With r²SCAN+U, we obtain for KMnO2 (#11) an energy above the convex hull of 0.0 meV atom⁻¹ and a density ρ of 3.53 g/cm³.

Calculations on C10H12ClN3O (P-1) with r²SCAN+rVV10 yield an E_form of -0.23 eV/atom.

Calculations on MnAt2 (P-3m1) with r²SCAN+rVV10 yield an energy above the convex hull of 0.0 meV atom⁻¹, a density ρ of 7.27 g/cm³ and an E_form (SOC) of -0.448 eV/atom.

With HSE06, we obtain for thallium(I) nitrate-II (#144) a calculated minimum direct band gap of 4.72 eV, a calculated band gap with SOC of 4.52 eV and a calculated lowest direct bandgap including spin-orbit interaction of 4.57 eV.

With r²SCAN, we obtain for a neutral vacancy on the Fe sublattice in LaFeSi2 (#63) (Fe-rich limit) an unrelaxed E_form of 1.27 eV and a Δμ_tot of 2.3 Bohr magnetons.

With r²SCAN, we obtain for ZrIr3B4 (P63/m) a Zr root mean square displacement (1D RMSD) at 298 K of 0.055 angstrom, an Ir root mean square displacement (1D RMSD) at 298 K of 0.055 angstrom and a B root mean square displacement (1D RMSD) at 298 K of 0.077 angstrom.

Calculations on RbTlBa2Br6 (#146) with r²SCAN-L yield a mean atomic volume of 43.4 A^3/atom.

Calculations on ordered Pd4Sn0.5Ge0.5 (#12) with MACE-MPA-0 (machine-learned potential) (remark: without LO-TO splitting) yield a highest Γ-point phonon frequency of 232 1/cm.

With r²SCAN+U shifted to the HSE06 gap, we obtain for LiNiBO3 (lithium nickel borate) (#2) a RI at 589 nm (54° from the c axis) of 1.72, a refractive index at 589 nm for light polarized at 15° to b of 1.78 and a 589 nm refractive index along an indicatrix axis inclined at 32° to a of 1.80.

With HSE12s, we obtain for a (100) slab of LaRh2Si2N (#139) (6.0 Å thick) a WF of 3.85 eV.

Calculations on electron carriers in BaAsS3 (#14) with HSE06+SOC yield a thermoelectric power (TEP) at 900 K with doping of 1e+18 per cubic centimetre of -763 μV K⁻¹, a thermoelectric power (TEP) at 900 K with doping of 1e+19 per cubic centimetre of -565 μV K⁻¹, a thermoelectric power (TEP) at 900 K with doping of 1e+20 per cubic centimetre of -366 μV K⁻¹ and a thermoelectric power (TEP) at 900 K with doping of 1e+21 per cubic centimetre of -162 μV K⁻¹.

With r²SCAN+rVV10, we obtain for the AlGaAs2(100) (P-4m2) [zincblende (110)]/CuGaS2(101) (I-42d) interface a W_sep of 0.981 J/m2, a d_min (film–substrate) of 2.31 angstrom and an interface dipole Δ of -0.282 eV.